Simulation summary

Calculations on SrCuAg [I4̄m2] with r2SCAN meta-GGA yield a ħω_p of 4.21 eV, a vF,rms of 6.49 ×10⁵ m/s, a figure of merit ρ0λ of 19.8 ×10⁻¹⁶ Ω m², a lowest free-carrier plasma energy of 3.82 eV, an ωp,max of 4.88 eV and a product of resistivity and electron mean free path along the most favourable axis of 13.6 ×10⁻¹⁶ Ω m².